Simulation summary

- AlNbMoO7 (P1): r2SCAN+rVV10 mean atomic volume 11 Å3/atom
- zirconium vanadium zinc nitride (Zr2VZnN) (P4/mmm): DFT-r2SCAN mean Bader charge on zirconium atoms 1.37 e, mean Bader charge on vanadium atoms 0.62 e, mean Bader charge on zinc atoms -1.31 e, mean Bader charge on nitrogen atoms -2.05 e
- Cs4TiS4 (P42/nmc): r2SCAN+rVV10 electron effective mass for density of states calculations 13 m_0, conduction-band effective DOS at room temperature 1.2e+21 cm⁻³, gap to the next-higher conduction band 0.00 eV, hole effective mass 2.2 m_0, m_h* (DOS) 6.7 m_0, N_V (300 K) 4.4e+20 cm⁻³
- lanthanum osmium iodide (La6OsI10) (P-1), (010) face, I-terminated, with I and LaI beneath, from the bulk band edges: DFT-HSE06 CBM depth below vacuum 3.6 eV